Q: What does r2SCAN (on a learned potential's structures, which DFT didn't relax again where its forces were small, with any size correction from that potential's own relaxations) give for trigonal CaAs2O6 (P-31m)?
A: The migration barrier for interstitial H along the easiest path is 1.04 eV.